{"compound": "cubic CoRh7", "space_group": "Fm-3m", "method": "DFT (r2SCAN)", "magnetic moment [μB/atom]": 0.5}
{"compound": "trigonal SrAgPuCl6", "space_group": "P-31c", "method": "r2SCAN+U", "magnetic moment [μB/atom]": 0.6}
{"compound": "η-Mn3N2", "space_group": "I4/mmm", "method": "r2SCAN+rVV10", "magnetic moment [μB/atom]": 0.0}
{"compound": "rhombohedral Zr7TiO8Se8", "space_group": "R3", "method": "r2SCANh", "magnetic moment [μB/atom]": 0.0}
{"compound": "tetragonal CrRhPt", "space_group": "I4mm", "method": "DFT (r2SCAN)", "magnetic moment [μB/atom]": 0.0}
{"compound": "monoclinic CeScI4", "space_group": "P2/m", "method": "r2SCAN+rVV10", "magnetic moment [μB/atom]": 0.5}
{"compound": "hexagonal RuAl2", "space_group": "P6_222", "method": "DFT (r2SCAN)", "magnetic moment [μB/atom]": 0.0}
{"compound": "NiCoSe4", "space_group": "Pca21", "method": "DFT (r2SCAN)", "magnetic moment [μB/atom]": 0.2}